LiFe₂P₂ in I4/mmm by PBE -> unit cell volume (Z = 2) 127.5 Å³
3R-silver indium oxide by LDA+U -> unit cell volume (hexagonal axes, Z = 3) 168.9 Å³, volume per atom 14.08 Å³
MnRh₂Si in Fm3̄m by OFR2 -> cell volume V (16 atoms) 207.9 Å³
Co4AlSi in P-6m2 by PBEsol (remark: doubtful) -> unit cell volume 63.80 Å³, number of formula units Z 1, volume per atom 10.63 Å³
GaI in Cmcm by HSE06+D3 -> volume of the unit cell 235.2 Å³, number of atoms in the cell 8
TlTaBr5Cl3 in P1 by r2SCAN+rVV10 -> unit cell volume 291.5 Å³, number of atoms in the cell 10, volume per atom 29.15 Å³
PdCu₄Al₂ in I4/mmm by PBEsol -> volume of the unit cell (14 atoms) 175.4 Å³
B2 nickel titanium by r2SCAN -> unit-cell volume (Z = 1) 26.75 Å³
tin(IV) selenide in R3̄m by LDA -> conventional cell volume (hexagonal axes, 9 atoms) 223.7 Å³
In3Ga3AlP7 in R3m by SevenNet-l3i5 (machine-learned potential) -> cell volume (hexagonal axes, Z = 3) 971.1 Å³, volume per atom 23.12 Å³
SrPd₄Ag₈ in I4/mmm by r2SCAN -> unit-cell volume 476.8 Å³, number of formula units Z 2, volume per atom 18.34 Å³
Sr₂AgPuO₆ in C2/m by r2SCAN+U -> unit cell volume (Z = 2) 300.6 Å³
Y4Zn3Ga in R-3m by PET-OMat-S (machine-learned potential) -> unit cell volume (hexagonal axes) 549.7 Å³, number of atoms in the cell 24
LaYMo₂N₆ in Pbca by r2SCAN -> cell volume (Z = 8) 1238 Å³
WMo₂N₆ in Pm by r2SCAN -> unit cell volume (Z = 7) 728.9 Å³
V₅Cr₆Mn in Cmmm by r2SCAN -> volume of the unit cell (24 atoms) 308.4 Å³